With DFT (PBEsol), we obtain for Zr3ZnAl2 in P4/mmm, No. 123 a lowest Γ-point phonon frequency excluding acoustic modes (imaginary reported as negative) of 99.65 cm⁻¹, a phonon contribution to the basal-plane electrical resistivity at 300 K of 26.36 uOhm cm, a phonon-limited resistivity along the c axis at 300 K of 65.88 uOhm cm, a λ_ep of 0.658 and an electronic mean free path at T = 300 K of 3.579 nm.
Calculations on a Eu_Sr center in SrTiN2 in P4/nmm, No. 129 with r2SCAN with HSE06 band edges yield a N_unpaired (q = +1) of 6 and a N_unpaired (q = 0) of 7.
With r2SCAN+rVV10, we obtain for K3Pu2ZrSe6 in C2/m, No. 12 a V_zz(Zr) of 1.09 ×10²¹ V/m², a quadrupole asymmetry parameter for zirconium of 0.45, a Zr quadrupolar coupling magnitude of 4.62 MHz and a position of the highest-frequency peak in the zirconium NQR spectrum of 1.34 MHz.
Calculations on CuAuS in Cmcm, No. 63 with hybrid DFT (HSE06) yield a computed E_g (direct) of 1.75 eV, a computed band gap in the presence of spin-orbit coupling of 1.55 eV and a computed smallest same-k valence-to-conduction gap with SOC of 1.71 eV.
Calculations on a V_Zn center in ordered Mg0.5Zn0.5Te in P-4m2, No. 115 with r2SCAN+rVV10 with HSE06 band edges (remark: further charges may be stable) yield a luminescence band width at 300 K for capture of an electron by the defect with charge -1 of 0.34 eV.
Calculations on DyPtGe2 in Immm, No. 71 with DFT (r2SCAN) yield a reflectivity at 450 nm of 47 %, a reflectivity at 550 nm of 47 %, a reflectivity at 633 nm of 50 % and a reflectivity at 650 nm of 50 %.
With r2SCAN+rVV10 with HSE06 band edges, we obtain for a Cl_O center in SnO in Pmn2_1, No. 31 (under the most favorable growth conditions for the defect) (remark: further charges may be stable) a defect formation energy with E_F halfway between the VBM and CBM of 1.05 eV.
Calculations on 2H-VS2 in P6_3/mmc, No. 194 with r2SCAN+rVV10 yield a second-order elastic constant C11 of 182 GPa, a second-order elastic constant C12 of 54.8 GPa, a second-order elastic constant C13 of 9.3 GPa, a second-order elastic constant C33 of 44.8 GPa and a second-order elastic constant C44 of 10.3 GPa.